First-principles data

Calculations on an interstitial oxygen atom (O_{i}) in cobalt silicide (CoSi4) (space group I4/mmm) with r2SCAN yield a lattice volume expansion due to a single oxygen interstitial of 15.6 Å3 and a change in total cell magnetisation on addition of one oxygen atom of 0.00 Bohr magnetons.